tetragonal TiZnRhGa (No. 119) by PBEsol+DMFT → Sommerfeld constant 1.720 mJ/(mol K²)